Computed values

compound & space group & method & result \\
\hline
silicon-I & - & HSE06 & conventional cell volume (8 atoms) 161.0 Å³ \\
Co5Al6 & Immm & r2SCAN & volume of the conventional unit cell (Z = 2) 268.2 Å³ \\
ordered Sn$_{0.5}$Ge$_{0.5}$O$_{2}$ & I4$_{1}$/a & PBE & volume of the conventional unit cell (24 atoms) 259.6 Å³ \\
C$_{24}$H$_{22}$N$_{4}$O$_{8}$S$_{2}$ & P-1 & r²SCAN+rVV10 & unit cell volume 571.8 Å³; number of formula units Z 1 \\
AlLu$_{4}$Mg$_{3}$ & P4/mmm & AM05 & cell volume V 190.2 Å³; number of atoms in the cell 8 \\
Sn$_{2}$Ga$_{2}$S$_{5}$ & Pna2$_{1}$ & r²SCANh & volume of the conventional unit cell (36 atoms) 870.1 Å³ \\
BaAgAl & P4/nmm & r2SCAN & cell volume V (6 atoms) 178.7 Å³ \\
SnNi$_{3}$Y$_{2}$Ge$_{4}$ & P-4m2 & r2SCAN & volume of the conventional unit cell 172.4 Å³; number of formula units Z 1 \\
Ti$_{6}$Zr$_{2}$HfCN$_{2}$ & Cm & r2SCAN & unit-cell volume 366.7 Å³; number of formula units Z 2 \\
Ba2IrC6 & Fm-3m & r2SCAN & unit-cell volume 491.9 Å³; number of formula units Z 4 \\
potassium nickel trichloride & Pnma & r²SCAN+U+rVV10 & unit-cell volume 436.6 Å³; number of formula units Z 4 \\
Al$_{3}$W$_{3}$NbTa$_{2}$Ti$_{3}$ & Cmm2 & r2SCAN & unit cell volume 394.5 Å³; number of atoms in the cell 24 \\
Al$_{4}$Cu$_{2}$NiRu & Cmmm & SevenNet-0 (machine-learned potential) & volume of the conventional unit cell (16 atoms) 208.2 Å³ \\
potassium tellurate & I-42m & r²SCAN+D3(BJ)-ATM & unit-cell volume (Z = 2) 358.3 Å³ \\
MoSSe & Imm2 & PBE+D3(BJ) & unit cell volume (Z = 8) 444.4 Å³ \\
Sc$_{3}$LaAs$_{4}$Te$_{4}$ & Pm & HSE06 & volume of the unit cell 285.1 Å³; number of atoms in the cell 12 \\
ordered Cd$_{0.5}$Zn$_{0.5}$Te & P-4m2 & Stillinger-Weber (force field) & volume of the conventional unit cell (4 atoms) 124.2 Å³ \\
TaRb$_{2}$SCl$_{5}$ & I4mm & PBEsol & volume of the unit cell 500.7 Å³; number of atoms in the cell 18 \\
spinel Ti$_{2}$LiO$_{4}$ & - & HSEsol & unit cell volume (56 atoms) 582.4 Å³ \\
tetragonal CoSe & P4/nmm & r²SCAN+rVV10 & unit cell volume (4 atoms) 73.96 Å³ \\
PbPd$_{2}$Cs & P4/nmm & r²SCAN+rVV10 & unit cell volume 264.8 Å³; number of atoms in the cell 8 \\
Y$_{6}$Mg$_{2}$N & Fm-3m & r²SCAN+SOC & unit cell volume (36 atoms) 967.8 Å³ \\
MnLaSi & P4/nmm & PBE & unit cell volume 125.6 Å³; number of atoms in the cell 6 \\
Al$_{3}$Cu$_{2}$Sr$_{4}$ & C2/m & PET-MAD-S 1.6 (machine-learned potential) & unit-cell volume 511.5 Å³; number of formula units Z 2 \\
Ag3AuZn2O8 & P-1 & r2SCAN & conventional cell volume 164.3 Å³; number of formula units Z 1 \\
ordered Ta$_{0.5}$Nb$_{0.5}$W$_{0.5}$Mo$_{0.5}$ & P4mm & OFR2 & unit cell volume 65.96 Å³; number of atoms in the cell 4 \\
Y3MgRhPt2Zn2 & Amm2 & r2SCAN & volume of the conventional unit cell (Z = 2) 357.3 Å³ \\
CrWTiC$_{3}$ & P3m1 & PBEsol & conventional cell volume (6 atoms) 57.11 Å³; volume per atom 9.518 Å³ \\
Cs4NaLiSb2Cl12 & I4/mmm & PBEsol & cell volume (40 atoms) 1189 Å³ \\
Mg4SSe3 & Pm-3m & vdW-DF2 & cell volume V 169.2 Å³; number of formula units Z 1 \\
CSi$_{9}$ & I-4 & PBE & unit cell volume (Z = 2) 358.0 Å³; volume per atom 17.90 Å³ \\
Sn$_{2}$P$_{2}$Te$_{5}$ & P-3m1 & rVV10 & unit cell volume 268.1 Å³; number of formula units Z 1; volume per atom 29.79 Å³ \\